Computed values

- tetragonal NbTaSe in P4/nmm: r2SCAN+rVV10 reflectance (450 nm) 40 %, reflectance (550 nm) 48 %, reflectance (633 nm) 52 %, reflectance (650 nm) 54 %
- tetragonal AuPtSr2N in P4/mmm: r2SCAN reflectance (450 nm) 36 %, reflectance (550 nm) 38 %, reflectance (633 nm) 42 %, reflectance (650 nm) 42 %
- tetragonal SnAgCs2Cl6 in I4/mmm: r2SCAN+rVV10 reflectance (450 nm) 13 %, reflectance (550 nm) 17 %, reflectance (633 nm) 14 %, reflectance (650 nm) 13 %
- tetragonal Sn3Cu4La2Ge in P-4m2: r2SCAN reflectance (450 nm) 49 %, reflectance (550 nm) 52 %, reflectance (633 nm) 52 %, reflectance (650 nm) 53 %
- cubic PtNi2Se4 in Fd-3m: r2SCAN reflectance (450 nm) 50 %, reflectance (550 nm) 57 %, reflectance (633 nm) 60 %, reflectance (650 nm) 60 %
- hexagonal MoInS2 in P6_3/mmc: r2SCAN+rVV10 reflectance (450 nm) 38 %, reflectance (550 nm) 36 %, reflectance (633 nm) 32 %, reflectance (650 nm) 30 %
- monoclinic CoAsTe in P2_1/c: r2SCAN reflectance (450 nm) 54 %, reflectance (550 nm) 53 %, reflectance (633 nm) 51 %, reflectance (650 nm) 51 %
- Sr3Sn4 in Cmcm: r2SCAN reflectance (450 nm) 52 %, reflectance (550 nm) 50 %, reflectance (633 nm) 54 %, reflectance (650 nm) 53 %
- Ti2InGa in P4/mmm: r2SCAN reflectance (450 nm) 45 %, reflectance (550 nm) 48 %, reflectance (633 nm) 48 %, reflectance (650 nm) 48 %
- hexagonal Al2Ac in P6/mmm: r2SCAN reflectance (450 nm) 49 %, reflectance (550 nm) 50 %, reflectance (633 nm) 43 %, reflectance (650 nm) 42 %
- tetragonal Pd4CaAs3 in P4/mmm: r2SCAN reflectance (450 nm) 37 %, reflectance (550 nm) 43 %, reflectance (633 nm) 43 %, reflectance (650 nm) 44 %
- tetragonal Rh2ScSb in I4/mmm: r2SCAN reflectance (450 nm) 46 %, reflectance (550 nm) 52 %, reflectance (633 nm) 54 %, reflectance (650 nm) 54 %
- A15 Ti3Hg in Pm-3n: r2SCAN reflectance (450 nm) 51 %, reflectance (550 nm) 62 %, reflectance (633 nm) 64 %, reflectance (650 nm) 64 %
- LaNiGe2 in Cmmm: r2SCAN reflectance (450 nm) 41 %, reflectance (550 nm) 51 %, reflectance (633 nm) 54 %, reflectance (650 nm) 54 %
- orthorhombic ZnCu6Pt5 in Immm: r2SCAN reflectance (450 nm) 59 %, reflectance (550 nm) 63 %, reflectance (633 nm) 63 %, reflectance (650 nm) 63 %
- rhombohedral Ga7Cs in R-3m: r2SCAN reflectance (450 nm) 63 %, reflectance (550 nm) 61 %, reflectance (633 nm) 59 %, reflectance (650 nm) 59 %